We ran r²SCAN+rVV10 on GaInZnTeS₃ [P1, No. 1] and found that its mean Bader effective charge QB of Zn is 0.86 e, its mean Bader effective charge QB of In is 1.20 e, its mean Bader effective charge QB of Ga is 1.16 e, its mean Bader effective charge QB of Te is -0.47 e and its mean Bader effective charge QB of S is -0.92 e.